## MoMnOsGa [#119]
r²SCAN results
unit-cell volume: 114.9 Å³
number of formula units Z: 2
volume per atom: 14.36 Å³

## RbCuGe2 [#131]
HSE results
remark: doubtful: two programs disagree under PBEsol
unit cell volume: 377.4 Å³
number of formula units Z: 2